Calculated properties

When SiTi in I$\bar{4}$m2, #119 is calculated with WC, the cell volume V is 62.49 Å³ and the number of formula units Z is 2.
We ran r2SCAN+rVV10 on Mg$_2$CdZnS$_4$ in Pmn2$_1$, #31 and found that its cell volume V is 356.3 Å³, its number of atoms in the cell is 16 and its volume per atom is 22.27 Å³.
When RbBa$_2$ReN$_4$ in P2$_1$, #4 is calculated with DFT-r2SCAN, the cell volume V (Z = 2) is 330.7 Å³.
When VIr2Be in Fm-3m is calculated with DFT-r2SCAN, the cell volume V is 200.2 Å³ and the number of formula units Z is 4.
When MgZnGa in P6$_3$/mmc, #194 is calculated with HSEsol, the cell volume V (6 atoms) is 103.6 Å³ and the volume per atom is 17.27 Å³.
We ran DFT-HSE06 on Ga$_2$B$_2$AsSb$_3$ in R3m, #160 and found that its cell volume V (hexagonal axes, Z = 3) is 521.6 Å³ and its volume per atom is 21.73 Å³.
We ran DFT-HSE06 on Ti$_3$TaNb$_2$W$_3$Al$_3$ in Imm2, #44 and found that its cell volume V (Z = 2) is 391.3 Å³.
We ran DFT-PBEsol on Ti$_4$TaCo$_3$ in P4/mmm, #123 and found that its cell volume V (8 atoms) is 109.7 Å³.
We ran BEEF-vdW on BaZnGa$_2$Si in I$\bar{4}$m2, #119 and found that its cell volume V is 224.1 Å³, its number of formula units Z is 2 and its volume per atom is 22.41 Å³.
We ran r2SCAN+D4 on (P$_3$N$_3$Br$_2$Cl$_4$)(Br$_2$) in Cm, #8 and found that its cell volume V is 731.4 Å³ and its number of atoms in the cell is 28.
When Sc$_3$Hf$_2$ZrRu$_3$Ir$_3$ in Imm2, #44 is calculated with DFT-PBEsol, the cell volume V is 394.7 Å³, the number of atoms in the cell is 24 and the volume per atom is 16.45 Å³.
When AgBrCl$_4$ in Pccm, #49 is calculated with DFT-PBE, the cell volume V (12 atoms) is 529.0 Å³ and the volume per atom is 44.08 Å³.
We ran DFT-PBEsol on rubidium hexafluorobromate in R$\bar{3}$m, #166 (remark: doubtful) and found that its cell volume V (hexagonal axes, 24 atoms) is 415.2 Å³ and its volume per atom is 17.30 Å³.
When Fe$_5$Co$_3$PtNi in P4mm, #99 is calculated with DFT-PBEsol, the cell volume V (10 atoms) is 114.5 Å³.
When In$_4$NP$_2$Sb in P$\bar{4}$m2, #115 is calculated with TPSS, the cell volume V (8 atoms) is 201.5 Å³.
We ran DFT-HSE06 on Li$_2$AgBi in F$\bar{4}$3m, #216 and found that its cell volume V (16 atoms) is 313.3 Å³.
When thorium silicate in I4$_1$/a, #88 is calculated with DFT-PBE, the cell volume V is 294.0 Å³ and the number of formula units Z is 4.
When vanadium monoselenide in Pnma, #62 is calculated with PET-OMat-S (machine-learned potential), the cell volume V is 128.9 Å³, the number of formula units Z is 4 and the volume per atom is 16.12 Å³.
When YHF$_2$ in P4/mmm, #123 is calculated with DFT-PBE, the cell volume V (Z = 1) is 81.69 Å³.
When half-Heusler LiZnAs in F-43m is calculated with DFT-r2SCAN, the cell volume V is 206.0 Å³ and the number of atoms in the cell is 12.
When VFeP$_2$O$_8$ in P2$_1$/m, #11 is calculated with PBE+U, the cell volume V is 290.6 Å³ and the number of formula units Z is 2.
We ran DFT-PBEsol on LaAuIn$_5$ in P4/mmm, #123 and found that its cell volume V (7 atoms) is 173.7 Å³.
When Sr$_2$ZrGeO$_6$ in Amm2, #38 is calculated with MACE-MPA-0 (machine-learned potential), the cell volume V is 271.1 Å³, the number of formula units Z is 2 and the volume per atom is 13.55 Å³.
When Y$_3$TaO$_7$ in C222$_1$, #20 is calculated with DFT-r2SCAN, the cell volume V (Z = 4) is 585.2 Å³.
When InAlTe$_2$S in Cm, #8 is calculated with rVV10, the cell volume V is 603.0 Å³, the number of formula units Z is 4 and the volume per atom is 30.15 Å³.
When ZnIn3PSe4 in P1 is calculated with DFT-r2SCAN, the cell volume V is 245.3 Å³, the number of atoms in the cell is 9 and the volume per atom is 27.26 Å³.
We ran r2SCAN+rVV10 on Cu$_5$GaO$_3$S in P2$_1$/c, #14 and found that its cell volume V is 988.0 Å³, its number of formula units Z is 8 and its volume per atom is 12.35 Å³.
When LuAP in R3c, #161 is calculated with MACE-MPA-0 (machine-learned potential), the cell volume V (hexagonal axes, 30 atoms) is 307.3 Å³ and the volume per atom is 10.24 Å³.
We ran DFT-PBEsol on Ni2VSi3 in P-4m2 and found that its cell volume V is 78.83 Å³, its number of atoms in the cell is 6 and its volume per atom is 13.14 Å³.
When Ga5N3P2 in R3m is calculated with DFT-r2SCAN, the cell volume V (hexagonal axes) is 440.3 Å³ and the number of atoms in the cell is 30.
When CdSnBi$_2$ in I$\bar{4}$2d, #122 is calculated with r2SCAN+rVV10, the cell volume V (16 atoms) is 600.3 Å³.
When Cs$_2$Sn$_2$Cl$_3$Br$_3$ in P$\bar{4}$m2, #115 is calculated with PBE+D3, the cell volume V is 371.3 Å³, the number of formula units Z is 1 and the volume per atom is 37.13 Å³.